| Compound | Space group | Functional | Remark | Result |
|---|---|---|---|---|
| orthorhombic MoNi3 | Pmmn | LDA | - | cell volume V (Z = 2) 88.89 Å³; volume per atom 11.11 Å³ |
| tetragonal Zr4CP4 | I4/mmm | PBEsol | - | cell volume V (18 atoms) 424.4 Å³; volume per atom 23.58 Å³ |
| MnCoS | F-43m | SevenNet-l3i5 (machine-learned potential) | - | cell volume V (12 atoms) 160.7 Å³; volume per atom 13.39 Å³ |
| monoclinic Ni(OH)2 | Cm | r2SCAN | - | cell volume V (20 atoms) 148.6 Å³ |
| CrB-type SrSi | - | r2SCAN | - | cell volume V (Z = 4) 221.5 Å³ |
| monoclinic Y2Ag2NpS6 | C2/m | r2SCAN | - | cell volume V (22 atoms) 534.8 Å³; volume per atom 24.31 Å³ |
| trigonal InAl2Ge2 | P-3m1 | r2SCAN | - | cell volume V (Z = 1) 106.9 Å³ |
| In2ScAlO6 | R-3 | r²SCAN+rVV10 | - | cell volume V (hexagonal axes, 30 atoms) 333.1 Å³; volume per atom 11.10 Å³ |
| monoclinic TiSnS2Se2 | P2/m | LDA | - | cell volume V 126.9 Å³; number of atoms in the cell 6 |
| monoclinic CaNi4O7 | C2/c | PBE+U | - | cell volume V (48 atoms) 631.7 Å³; volume per atom 13.16 Å³ |
| rhombohedral Li4Pu3S8 | R-3m | r2SCAN | - | cell volume V (hexagonal axes, Z = 3) 1036 Å³ |
| tetragonal Ta11Ru6Hg2 | P4/nmm | PBEsol | - | cell volume V (Z = 2) 637.6 Å³; volume per atom 16.78 Å³ |
| orthorhombic Ca2MgAu2 | Immm | PBEsol | - | cell volume V 237.8 Å³; number of formula units Z 2 |
| tetragonal Y4Ag3Zn | P4/mmm | PBEsol | - | cell volume V 181.4 Å³; number of formula units Z 1; volume per atom 22.67 Å³ |
| orthorhombic Ca2Au4ZnGaIn2 | C222 | r2SCAN | - | cell volume V 438.1 Å³; number of formula units Z 2 |
| orthorhombic FeMn6Pd | Pmm2 | r2SCAN | doubtful | cell volume V (Z = 1) 117.6 Å³ |
| trigonal CsSc5Hf2Te12 | P-3 | r²SCAN+rVV10 | - | cell volume V 702.4 Å³; number of atoms in the cell 20 |
| monoclinic CaN2Cl2 | C2/m | vdW-DF3-opt2 | - | cell volume V (Z = 2) 251.6 Å³ |
| orthorhombic ScGaN2 | Imma | PET-OMAD-S (machine-learned potential) | - | cell volume V 331.7 Å³; number of formula units Z 8 |
| Rb3La2CeO6 | C2/m | r²SCAN+U | - | cell volume V (Z = 2) 469.7 Å³ |
| CsCuO2 | Cmcm | r2SCAN | - | cell volume V 350.9 Å³; number of atoms in the cell 16 |
| tetragonal Ni2CuAl | P4/mmm | r2SCAN | - | cell volume V 44.86 Å³; number of atoms in the cell 4 |
| orthorhombic K3OsTa2O6(BO3)2 | Ima2 | r2SCAN | - | cell volume V (Z = 4) 1029 Å³ |
| triclinic C12H24Ca2CoN6O24 | P-1 | r²SCAN+U+rVV10 | - | cell volume V (Z = 1) 650.0 Å³ |
| trigonal FeCo3Pd2 | P-3m1 | MACE-MPA-0 (machine-learned potential) | - | cell volume V 77.12 Å³; number of formula units Z 1 |
| rhombohedral ThHfN2 | R-3m | r2SCAN | - | cell volume V (hexagonal axes, 12 atoms) 168.7 Å³ |
| hexagonal Mg2ZnBN3 | P6_3/mmc | r2SCAN | - | cell volume V (Z = 2) 169.3 Å³ |
| orthorhombic MgSnPBi | I2_12_12_1 | r2SCAN | - | cell volume V (16 atoms) 485.2 Å³; volume per atom 30.32 Å³ |
| orthorhombic Y4BSe3 | Cmmm | HSE06 | - | cell volume V 366.1 Å³; number of atoms in the cell 16 |
| trigonal Sr2LaFe3O9 | P-3m1 | r2SCAN | - | cell volume V (Z = 1) 171.4 Å³ |
| monoclinic In4Al4N2As3P3 | Cm | r2SCAN | - | cell volume V 667.7 Å³; number of atoms in the cell 32; volume per atom 20.86 Å³ |
| NbW2S3Se3 | Cm | r²SCAN+D3(BJ) | - | cell volume V 354.1 Å³; number of formula units Z 2 |